## ScNbNi<sub>2</sub>Sn<sub>2</sub> (R3m)
DFT-r2SCAN results
cell volume V (hexagonal axes, Z = 3): 328.3 Å³
volume per atom: 18.24 Å³

## Cu<sub>6</sub>Pb (R-3m)
MACE-MPA-0 (machine-learned potential) results
cell volume V (hexagonal axes, Z = 3): 308.3 Å³

## PuGa<sub>5</sub> (Immm)
DFT-r2SCAN results
cell volume V (Z = 2): 229.0 Å³

## Ti2SiGe (C2/m)
DFT-r2SCAN results
cell volume V: 121.7 Å³
number of formula units Z: 2

## kesterite CZTSe
DFT-PBEsol results
cell volume V: 362.3 Å³
number of formula units Z: 2
volume per atom: 22.65 Å³

## BaY (P6<sub>3</sub>/mmc)
MS-B86bl results
cell volume V: 173.8 Å³
number of formula units Z: 2

## FeCo<sub>6</sub>Al<sub>5</sub> (Cmmm)
DFT-r2SCAN results
cell volume V (Z = 2): 273.8 Å³

## ordered NaIn<sub>0.5</sub>Al<sub>0.5</sub>Se<sub>2</sub> (I-4)
vdW-DF3-opt2 results
cell volume V: 449.5 Å³
number of atoms in the cell: 16

## Ru<sub>3</sub>RhPt<sub>2</sub> (P3m1)
DFT-r2SCAN results
cell volume V: 85.12 Å³
number of formula units Z: 1
volume per atom: 14.19 Å³

## Cu<sub>3</sub>In<sub>2</sub>AlO<sub>6</sub> (C2/m)
DFT-PBEsol results
cell volume V (24 atoms): 295.4 Å³
volume per atom: 12.31 Å³

## Mg4HgS5 (R3m)
DFT-HSE06 results
cell volume V (hexagonal axes): 700.2 Å³
number of atoms in the cell: 30
volume per atom: 23.34 Å³

## MoFe<sub>2</sub>Rh (I4/mmm)
BEEF-vdW results
remark: doubtful
cell volume V: 106.8 Å³
number of formula units Z: 2